Simulation summary

According to r2SCAN+rVV10, Li2TeS4 (space group I-42m) (remark: doubtful: two programs disagree under rev-vdW-DF2) has a cell parameter along the c axis of 8.368 Å.